Na3AgCl3Br [Pm-3m] was studied in PET-MAD-S 1.6 (machine-learned potential), where its ΔEf equals -1.68 eV atom⁻¹. Within r2SCAN+rVV10, Tl₅Se₂Br [#140] is found to have a ΔEf of -0.57 eV atom⁻¹. Experimentally, it has a formation enthalpy of -384.3 kJ/mol (298 K, EMF). Within vdW-DF2, Zn₃Cd₃SeTe₅ [#156] is found to have a ΔEf of -0.48 eV atom⁻¹. Within r²SCAN, Eu₂PtSi₃ [#191] is found to have a ΔEf of -0.92 eV atom⁻¹. Within PBEsol, URh₅Al₂ [#139] is found to have a ΔEf of -0.80 eV atom⁻¹. CaBePH [P3m1] was studied in PBEsol+D3(BJ), where its ΔEf equals -0.87 eV atom⁻¹. Within r²SCAN, Sc₂OSe₂ [#62] is found to have a ΔEf of -2.54 eV atom⁻¹. ternary skutterudite Co₂Ge₃Se₃ was studied in r²SCAN, where its ΔEf equals -0.32 eV atom⁻¹. NaBiTi2O6 [Imm2] was studied in PBEsol, where its ΔEf equals -2.49 eV atom⁻¹. Sr₇In₃O₂ [#65] was studied in r²SCAN, where its ΔEf equals -1.31 eV atom⁻¹. W7Sb4Se14 [P-3] was studied in r2SCAN+D4, where its ΔEf equals -0.48 eV atom⁻¹. BaPd2F8 [C2/m] was studied in r²SCAN, where its ΔEf equals -2.18 eV atom⁻¹. K₃VCl₆ [#14] was studied in r2SCAN+U+rVV10, where its ΔEf equals -1.97 eV atom⁻¹. Within PBEsol, Ga₂Al₄P₃Sb₃ [#115] (P4̄m2 ordered phase, 44% dissimilar pairs) is found to have a ΔEf of -0.24 eV atom⁻¹. Within r²SCAN, silver hexafluorotantalate [#132] is found to have a ΔEf of -2.97 eV atom⁻¹. Cu2Ti3Nb(PO4)6 [R3] was studied in r2SCAN+U, where its ΔEf equals -2.58 eV atom⁻¹. MoTcBr₇ [#2] was studied in r2SCAN+rVV10, where its ΔEf equals -0.65 eV atom⁻¹. Sc3Ru [Pnma] was studied in r²SCAN, where its ΔEf equals -0.37 eV atom⁻¹. Within optB88-vdW, La₂Si₃ [#44] is found to have a ΔEf of -0.63 eV atom⁻¹. KPtAg [#74] was studied in r2SCAN+rVV10, where its ΔEf equals -0.13 eV atom⁻¹. Within r2SCAN+rVV10, Rb₂CuAsCl₆ [#225] is found to have a ΔEf of -1.44 eV atom⁻¹. CsRb3Sn4Bi4 [Cm] was studied in SCAN+rVV10 (remark: doubtful: it includes the strain energy of another functional's geometry), where its ΔEf equals -0.34 eV atom⁻¹. Within r²SCAN, Be₅PdTe₆ [#131] is found to have a ΔEf of -0.43 eV atom⁻¹. Within r²SCAN, TiMn₂Pt₈ [#12] is found to have a ΔEf of -0.62 eV atom⁻¹.